monoclinic Mg6AgIn3 (P2_1/m) was studied in r²SCAN, where its energy above the convex hull equals 36 meV/atom, its E_coh per atom equals 2.14 eV/atom, its total density of states (TDOS) at E_F equals 0.36 per eV per atom, its unrenormalised electronic heat capacity coefficient equals 8.6 mJ/(mol K²) and its crystal density equals 4.59 g/cm3.